Calculated properties

Task: estimate the r2SCAN result for the Fe₂O₇P₂(010) surface (C2/m) (8.0 Å slab).
Answer: highest spin moment of any atom 3.458 μB

Q: What does SCAN give for NbO₄V (P2₁/m) (under +2.25% shear between [001] and [100])?
A: The highest spin moment of any atom is 1.617 μB.

Task: estimate the PBEsol+SOC result for CuMnO₆Sr₄ (C2/m).
Answer: highest spin moment of any atom 3.119 μB and largest magnitude of the atomic orbital moment μL 0.015 μB

Q: What does HSE06 give for FeLiO₃ (Pnna) (remark: not the ground state)?
A: The highest spin moment of any atom is 2.669 μB.

Task: estimate the HSE06 result for Cu₃GeO₄ (Pc) (at the lattice parameters of SnCu₃O₄).
Answer: highest spin moment of any atom 0.384 μB

Q: What does MS-PBEl give for BaCaMnO₄ (I4mm) (at the lattice parameters of BaSrMnO₄)?
A: The highest spin moment of any atom is 2.666 μB.

Task: estimate the HSEsol result for CrHf₂N₃ (I4/mmm).
Answer: highest spin moment of any atom 2.990 μB

Task: estimate the PBEsol result for CuF₆K₂Ni (I4/mmm).
Answer: highest spin moment of any atom 1.344 μB

Task: estimate the HSE06 result for Cd2CuP2O8 (P-1).
Answer: highest spin moment of any atom 0.773 μB

Task: estimate the r2SCAN result for Ca₂MnSe₃ (Cmcm) (ferromagnetic (001) sheets with alternating magnetization).
Answer: highest spin moment of any atom 4.271 μB and total energy relative to the ferromagnetically initialized calculation -21.42 meV per Mn atom

Task: estimate the N12-SX result for CoH₆K₂Zn (P3̄m1).
Answer: highest spin moment of any atom 0.789 μB

Q: What does HSE06+D3(BJ) give for S₂Se₄V₂W (P3m1) (under +1.5% shear between [112̄0] and [11̄00])?
A: The highest spin moment of any atom is 1.239 μB.